Computed values

Compound & Case & Method & Remark & Result \\
\hline
B in place of Ge or Si at the interface of Ge on Si(110) & 1.59×10¹⁴ per cm² & DFT-HSE06 & - & E$_{seg}$ (from bulk Si) -0.47 eV; E$_{seg}$ (from bulk Ge) 0.14 eV; partitioning energy (bulk Ge minus bulk Si) -0.61 eV \\
boron-doped NiSi$_{2}$/Si(111) interface of type B, with the dopant on Si sites & 0.49 × 10¹⁴ atoms per square centimeter & DFT-r2SCAN & an idealized interface; this method failed its lab check & E$_{seg}$ (from bulk Si) -0.15 eV; E$_{seg}$ (relative to bulk NiSi$_{2}$) -0.77 eV \\
Si(111)/SiO$_{2}$ interface with interstitial H, abrupt model & 1.95 × 10¹⁴ atoms per square centimeter & DFT-HSE06 & another sort of site lies lower; an idealized interface; this method failed its lab check & E$_{seg}$ (from bulk Si) -0.37 eV; ΔV$_{dopant}$ (electron energy, SiO$_{2}$ − Si) -0.03 eV \\
NiGe(001) contact to Ge(001) with gallium substituted for germanium at the interface & 1.03 × 10¹⁴ atoms per square centimeter & DFT-r2SCAN & the contact is strongly strained; an idealized interface; this method failed its lab check & E$_{seg}$ (from bulk Ge) -0.55 eV; E$_{seg}$ (relative to bulk NiGe) -0.21 eV; ΔE for impurity transfer (bulk Ge → bulk NiGe) -0.33 eV \\
Ge_Ga at the ErAs(001)/GaAs(001) interface with As termination & 1.56 × 10¹⁴ atoms per square centimeter & DFT-HSE06 & the reference site may not be converged; a lone dopant may differ; an idealized interface; the same calculation in r2SCAN failed its lab check on Si and Ge & E$_{seg}$ (relative to bulk GaAs) -1.09 eV \\
Co segregated on the Ti site at the C49-TiSi$_{2}$(010)/Si(001) contact interface & 1.69 × 10¹⁴ atoms per square centimeter & DFT-HSE06 & another sort of site lies lower; the contact is strongly strained; a lone dopant may differ; an idealized interface; the same calculation in r2SCAN failed its lab check & energy change on moving the dopant from bulk C49-TiSi$_{2}$ to the interface -1.68 eV \\
NiSi(001) contact to Si(001) with germanium substituted for silicon at the interface & 0.56 × 10¹⁴ atoms per square centimeter & DFT-r2SCAN & the contact is strongly strained; an idealized interface; this method failed its lab check & E$_{seg}$ (from bulk Si) -0.07 eV; E$_{seg}$ (relative to bulk NiSi) -0.50 eV \\
Pt-for-Ni substitution at the NiGe/Ge interface, NiGe(212) ∥ Ge(001) & 0.78 × 10¹⁴ atoms per square centimeter & DFT-r2SCAN & the contact is strongly strained; an idealized interface; this method failed its lab check & E$_{seg}$ (relative to bulk NiGe) -0.19 eV \\
Mo-for-Ti substitution at the TiSi/Si interface, TiSi(010) ∥ Si(110) & 1.59 × 10¹⁴ atoms per square centimeter & DFT-r2SCAN & the contact is strongly strained; an idealized interface; this method failed its lab check & E$_{seg}$ (relative to bulk TiSi) -0.29 eV \\